First-principles data

With AM05, we obtain for substitutional zinc on the platinum site (Zn$_{Pt}$) in MoPt2-type Pt$_2$W (substituted fraction x = 1/18) an electronic DOS in a window of about ±0.4 eV centered on the Fermi energy of 0.513 states/eV per atom.